Compound  Space group  Functional  Result
Be₂Th₃Si₃F  P6̄2m, hexagonal  r2SCAN meta-GGA  unit cell volume 180.5 Å³; number of atoms in the cell 9; volume per atom 20.05 Å³
Nb₆CN₅  P6̄m2, hexagonal  GGA-PBEsol  volume of the unit cell (12 atoms) 129.0 Å³
Sb₂Te₃ (antimony(III) telluride)  R3̄m, rhombohedral  PBE+D3(BJ)  cell volume V (hexagonal axes, Z = 3) 471.0 Å³; volume per atom 31.40 Å³
β-dimolybdenum nitride  -  DFT-LDA  cell volume V (Z = 4) 138.9 Å³
hexagonal rhenium diboride  -  SevenNet-l3i5 (machine-learned potential)  unit-cell volume (Z = 2) 55.26 Å³
Cs2Ga2GeAs4  Ibam  r2SCAN meta-GGA  cell volume V 1067 Å³; number of formula units Z 4
Na2PtSe2  Cmc21  r2SCAN+rVV10  volume of the conventional unit cell 440.8 Å³; number of formula units Z 4
Ga₂S₃ (gallium sesquisulfide)  I4₁md, tetragonal  DFT-LDA  unit-cell volume 467.4 Å³; number of atoms in the cell 20
TiC  P63/mmc  MS-B86bl  unit cell volume (Z = 2) 43.36 Å³; volume per atom 10.84 Å³
HfBe2  P63/mmc  r2SCAN+rVV10  cell volume V (6 atoms) 77.88 Å³
Ca2Pt3Sb  R-3m  TM  cell volume V (hexagonal axes, Z = 3) 352.4 Å³; volume per atom 19.58 Å³
WSrF₆  C2/m, monoclinic  GGA-PBEsol  cell volume V 229.1 Å³; number of atoms in the cell 16
TiZrCu  I4mm  GGA-PBEsol  unit-cell volume (6 atoms) 100.4 Å³
AsTaO₄  Cmmm, orthorhombic  r2SCAN meta-GGA  volume of the conventional unit cell 145.0 Å³; number of atoms in the cell 12
Sr4In2C  I41/amd  SevenNet-l3i5 (machine-learned potential)  volume of the unit cell 900.5 Å³; number of formula units Z 4
In₂ScYN₄  I4/mmm, tetragonal  DFT-LDA  unit cell volume 198.1 Å³; number of atoms in the cell 16
Sn₃Pb₂CuNi₄Zr₃Sc₂Li  I4̄m2, tetragonal  r2SCAN+rVV10  volume of the unit cell (32 atoms) 591.7 Å³
Ga₂Pt₂ScCa  P3̄m1, trigonal  SCAN+rVV10  cell volume 113.0 Å³; number of atoms in the cell 6
D022 niobium trialuminide  -  GGA-PBEsol  volume of the unit cell (8 atoms) 125.2 Å³
Gd4Al4O11  Pm  r2SCAN+rVV10  unit cell volume 204.2 Å³; number of formula units Z 1; volume per atom 10.75 Å³
Mn2ZrTiO6  R3  GGA-PBEsol  unit cell volume (hexagonal axes) 333.1 Å³; number of atoms in the cell 30; volume per atom 11.10 Å³
SnMg₂GeP₄  I4̄, tetragonal  GGA-PBEsol  unit-cell volume 373.6 Å³; number of formula units Z 2
GaInZnTeSe₃  P1, triclinic  r2SCAN+rVV10  unit-cell volume (7 atoms) 189.8 Å³
Au₂Ag₇  C2/m, monoclinic  HSE06 hybrid DFT  unit-cell volume 317.7 Å³; number of atoms in the cell 18